Calculated properties

| Crystal | Symmetry | Theory | Debye mean of the sound speeds [km/s] | Highest sound speed in any direction [km/s] | Lowest sound speed in any direction [km/s] | Acoustic impedance of a polycrystal [MRayl] | Least lattice thermal conductivity at 300 K by Cahill's model [W/(m K)] |
|---|---|---|---|---|---|---|---|
| Mg2AsN3 | #36 | r²SCAN | 4.99 | 8.34 | 3.99 | 30.6 | 1.37 |
| CdGa4Sb4S | #160 | r²SCAN+rVV10 | 2.63 | 4.55 | 1.94 | 23.0 | 0.52 |
| Li2BaMg(PO4)2 | #147 | r²SCAN | 4.37 | 7.17 | 3.71 | 26.4 | 1.32 |